Computed values

Calculations on MgCo2 (P63/mmc) with PBEsol yield a cell volume of 151.8 Å³ and a number of formula units Z of 4. Calculations on AuTa (P4/mmm) with PBE yield a volume of the conventional unit cell (2 atoms) of 35.04 Å³. With r2SCAN+rVV10, we obtain for SrPb₂ (P-3m1) a unit cell volume of 102.8 Å³, a number of formula units Z of 1 and a volume per atom of 34.27 Å³. Calculations on KCu₃S₂ (C2/m) with r2SCAN+D3 yield a volume of the conventional unit cell (Z = 4) of 412.8 Å³. Calculations on W₅Mo₃ (Im-3m) with r2SCAN yield a unit-cell volume of 252.8 Å³ and a number of atoms in the cell of 16. Calculations on SnSe2 (Fd-3m) with r2SCAN+D3(BJ) yield a volume of the unit cell (Z = 16) of 1274 Å³ and a volume per atom of 26.54 Å³. With r2SCAN, we obtain for Hf₃ZrO₈ (P-1) a unit-cell volume of 267.5 Å³, a number of formula units Z of 2 and a volume per atom of 11.15 Å³. With r2SCAN, we obtain for perovskite BaZrS₃ a unit cell volume of 502.9 Å³ and a number of formula units Z of 4. Calculations on WNi₂Cu (Fm-3m) with PBE yield a volume of the unit cell (Z = 4) of 196.9 Å³ and a volume per atom of 12.30 Å³. Calculations on WSiC2 (P3m1) with r2SCAN yield a unit-cell volume of 46.60 Å³ and a number of formula units Z of 1. With SevenNet-l3i5 (machine-learned potential), we obtain for NaLiO4 (P2/m) a unit cell volume of 67.12 Å³ and a number of atoms in the cell of 6. Calculations on WMn₂Al (P4/mmm) with LDA (remark: doubtful) yield a conventional cell volume of 48.94 Å³ and a number of atoms in the cell of 4. With r2SCAN+rVV10, we obtain for LiBa₂AlGe₂ (Ibam) a unit-cell volume (24 atoms) of 637.9 Å³. Calculations on Y₂TiGeO₇ (Cm) with r2SCAN yield a cell volume V (Z = 2) of 317.0 Å³ and a volume per atom of 14.41 Å³. Calculations on K2NaAgF6 (Fm-3m) with HSE06 yield a unit cell volume (40 atoms) of 631.1 Å³ and a volume per atom of 15.78 Å³. Calculations on KCrSnSe₄ (Pm) with r2SCAN+rVV10 yield a cell volume V of 193.1 Å³, a number of atoms in the cell of 7 and a volume per atom of 27.59 Å³. Calculations on GaNi₆Si (P4/mmm) with PBEsol yield a volume of the unit cell of 85.39 Å³ and a number of atoms in the cell of 8. Calculations on WS₂ (P6₃/mmc) with PBE+D3(BJ) yield a volume of the conventional unit cell (6 atoms) of 104.4 Å³. With optPBE-vdW, we obtain for AuAgSn₄ (P2/m) a volume of the conventional unit cell of 160.5 Å³ and a number of formula units Z of 1. With r2SCAN+rVV10, we obtain for Bi₂Ta₃Te₅ (I-43m) a unit cell volume of 981.6 Å³ and a number of formula units Z of 4. With PET-OMat-S+D3(BJ) (machine-learned potential), we obtain for InGaS₂ (R3m) a cell volume V (hexagonal axes) of 284.1 Å³, a number of formula units Z of 3 and a volume per atom of 23.68 Å³. Calculations on La₂Fe₂Al₂C (C2/m) with PBEsol yield a volume of the unit cell of 253.6 Å³, a number of atoms in the cell of 14 and a volume per atom of 18.12 Å³. With LDA, we obtain for ZrAuSn₂ (P4/mmm) a cell volume of 80.48 Å³ and a number of formula units Z of 1. With r2SCAN, we obtain for Ba₂PtRhN₂ (Pmmm) a cell volume (6 atoms) of 124.7 Å³ and a volume per atom of 20.78 Å³. Calculations on Fe₂AsO₆ (Pmn2₁) with r2SCAN+U yield a unit cell volume of 188.1 Å³ and a number of atoms in the cell of 18. Calculations on InSn (P6₃/mmc) with PBE yield a cell volume V (Z = 2) of 120.0 Å³. Calculations on Lu₅V₂C₇ (Cmmm) with PBE yield a unit-cell volume of 377.2 Å³, a number of atoms in the cell of 28 and a volume per atom of 13.47 Å³. With r2SCAN, we obtain for aluminate sodalite Ca₄Al₆O₁₂Te a unit cell volume (46 atoms) of 768.7 Å³. With PBEsol, we obtain for TiIrBi (F-43m) a unit cell volume (12 atoms) of 242.4 Å³. With r2SCAN, we obtain for BaSr₃Ca₂Tc₂O₁₂ (P-4) a volume of the conventional unit cell of 278.2 Å³, a number of formula units Z of 1 and a volume per atom of 13.91 Å³. Calculations on LaYOsIr₃ (R-3m) with r2SCAN yield a cell volume V (hexagonal axes) of 666.7 Å³ and a number of atoms in the cell of 36. Calculations on Cs₂PbB₂O₅ (C2) with r2SCAN yield a volume of the unit cell of 397.8 Å³ and a number of atoms in the cell of 20.